RbCd(CO3)F (P-6c2, no. 188) / DFT-r2SCAN / volumetric mass density: 4.30 g/cm³ / E_compound − E_competing phases: -27 meV/atom / cohesive energy of the solid: 4.62 eV atom⁻¹
MoBTe3 (P-3m1, no. 164) / r2SCAN+D4 / volumetric mass density: 6.79 g/cm³ / E_compound − E_competing phases: 107 meV/atom
RhSn3PO4 (R3, no. 146) / r2SCAN+rVV10 / volumetric mass density: 6.75 g/cm³ / E_compound − E_competing phases: -12 meV/atom / cohesive energy of the solid: 5.07 eV atom⁻¹
BaHB2O4(OH) (P1, no. 1) / DFT-r2SCAN / volumetric mass density: 3.73 g/cm³ / E_compound − E_competing phases: 84 meV/atom / cohesive energy of the solid: 5.62 eV atom⁻¹; vs experiment: BaHB2O4(OH) (phase not stated): density 3.3 g/cm³ (298 K)
intermetallic K2PtBi (Amm2, no. 38) / DFT-r2SCAN / volumetric mass density: 6.05 g/cm³ / cohesive energy of the solid: 2.79 eV atom⁻¹ / electronic DOS g(E_F): 0.56 per eV per atom
cubic zinc selenide / DFT-PBEsol / volumetric mass density: 5.371 g/cm³ / mean nearest-neighbour distance: 2.438 Å / lattice parameter a: 5.631 Å / minimum pair distance r_min around Zn sites: 2.438 Å; vs experiment: density 5.264 g/cm³ (cubic, single crystal, 300 K), a = 5.667 Å (cubic)
LaB2C2 (I4/mcm) / DFT-PBE / volumetric mass density: 5.27 g/cm³ / E_compound − E_competing phases: 3 meV/atom / cohesive energy of the solid: 6.93 eV atom⁻¹ / electronic DOS g(E_F): 0.17 per eV per atom
Mg6V4As2O21 (C2/m, no. 12) / DFT-r2SCAN / volumetric mass density: 3.51 g/cm³ / E_compound − E_competing phases: 10 meV/atom / cohesive energy of the solid: 5.39 eV atom⁻¹
CaFe2SiO6 (C2, no. 5) / DFT-r2SCAN / volumetric mass density: 4.00 g/cm³ / E_compound − E_competing phases: 23 meV/atom / cohesive energy of the solid: 5.77 eV atom⁻¹
L10 FeNi / DFT-PBE / volumetric mass density: 8.40 g/cm³ / E_compound − E_competing phases: -7 meV/atom / cohesive energy of the solid: 4.90 eV atom⁻¹ / electronic DOS g(E_F): 0.62 per eV per atom; vs experiment: FeNi (tetrataenite, P4/mmm): density 8.28 g/cm³
cesium hydride (Pm-3m, no. 221) / r2SCAN+rVV10 / volumetric mass density: 4.17 g/cm³ / E_compound − E_competing phases: -73 meV/atom / cohesive energy of the solid: 1.86 eV atom⁻¹; vs experiment: CsH (Fm-3m): cohesive energy 1.78 eV per atom; CsH (cubic, Fm-3m): density 3.42 g/cm³ (298 K)
ordered Na1.5Li0.5BeF4 (P-3m1, no. 164) / DFT-r2SCAN / volumetric mass density: 2.78 g/cm³ / E_compound − E_competing phases: 19 meV/atom / cohesive energy of the solid: 4.64 eV atom⁻¹
Cu2BeF6 (Pnma) / DFT-PBEsol / volumetric mass density: 3.93 g/cm³
YFe2AsN (Cmcm) / DFT-r2SCAN / volumetric mass density: 6.83 g/cm³ / E_compound − E_competing phases: 27 meV/atom / cohesive energy of the solid: 5.02 eV atom⁻¹ / electronic DOS g(E_F): 0.27 per eV per atom
Ca2BiVO6 (Cmc21) / DFT-r2SCAN / volumetric mass density: 4.93 g/cm³ / E_compound − E_competing phases: -40 meV/atom / cohesive energy of the solid: 5.52 eV atom⁻¹
BaHSeI (P6_3mc, no. 186) / r2SCAN+rVV10 / volumetric mass density: 4.11 g/cm³ / E_compound − E_competing phases: 42 meV/atom / cohesive energy of the solid: 3.54 eV atom⁻¹